First-principles data

With PBEsol, we obtain for PbSn (space group R-3m) (-1% uniaxial strain along [1-100]) a lowest zone-centre optic mode frequency (negative when imaginary) of 18.69 cm⁻¹.
Calculations on a cubic ScAl3(111)/hexagonal AgCoO2(0001) junction with r2SCAN+rVV10 yield a minimum interfacial distance of 2.53 Å and an interface dipole of 0.43 eV.
With r2SCAN, we obtain for CoPd9Au2 (space group P4/mmm) a site-projected magnetic moment of Co of 2.35 Bohr magnetons.
Calculations on orthorhombic ScHf5Fe6 (space group Immm) with r2SCAN yield an absorptive part of the interband relative permittivity at 0.5 eV of 1.8, an absorptive part of the interband relative permittivity at 0.75 eV of 5.7, an absorptive part of the interband relative permittivity at 1 eV of 16, an absorptive part of the interband relative permittivity at 1.25 eV of 20, an absorptive part of the interband relative permittivity at 1.5 eV of 21 and an absorptive part of the interband relative permittivity at 2 eV of 27.
Calculations on Sr_Al in a-O0.6Al0.4 (site-to-site average) with HSE06 (remark: this method missed its lab check; a learned potential made the glass; only 1 of 6 sites gave a value) yield an Et − EV, vertical transition -1 → 0 of -0.11 eV and an EC − Et, vertical transition -1 → 0 of 5.39 eV.
Calculations on Sr3Mn2HfO9 (space group P-3m1) with r2SCAN+U yield a mean atomic volume of 11.8 Å^3/atom.
Calculations on cubic ordered Hg0.25Zn0.75S (space group P-43m) with r2SCAN yield a ΔE(VB1–VB2) of 0.00 eV.
With r2SCAN, we obtain for cubic Ba4Pa3VO12 (space group Im-3m) an ε′(633 nm) of 5.1 and an absorptive part ε2 of the complex permittivity for 633 nm light of 2.2.
With r2SCAN, we obtain for orthorhombic Ca4PdSn8 (space group Pmm2) a hyperbolic spectral bandwidth Δ(ħω) of 0.00 eV and a mean imaginary dielectric constant ε₂ due to interband transitions at wavelengths of 800 to 2500 nm of 52.
With r2SCAN, we obtain for hexagonal MoO3 (space group P6_3) (T = 300 K) a median heat-carrier MFP of 43 nm, a median velocity of the phonons responsible for heat conduction of 3.2 km/s and a median relaxation time of heat-carrying phonons of 10 ps.
Calculations on cubic Ti3NbN4 (space group Pm-3m) with r2SCAN yield an ωp of 8.4 eV, a square root of the mean-square Fermi velocity of 0.78 ×10⁶ m/s, a N(EF) for both spins of 0.43 per eV per atom, an electron–phonon coupling constant λ of 1.21, a transport electron-phonon coupling constant of 1.79 and a phonon energy at which the cumulative transport electron-phonon coupling reaches half its total of 20 meV.
With r2SCAN+rVV10 shifted to the HSE06 gap, we obtain for CsRb2LaBr6 (space group P21/c) a n∞ of 1.67, an electronic dielectric constant of 2.78, an index of refraction at 589 nm of 1.69, a Δn(λ → ∞) of 0.011, a birefringence at a wavelength of 589 nm of 0.011 and an Abbe number Vd of 37.